{"formula": "strontium ruthenium cadmium hydride (SrRuCdH₆)", "sg": "#160", "xc": "PBE0", "cell volume (hexagonal axes) [Å³]": 301.1, "number of formula units Z": 3}
{"formula": "cubic perovskite Br₃KMg", "xc": "DFT-r2SCAN", "volume of the conventional unit cell (5 atoms) [Å³]": 149.4}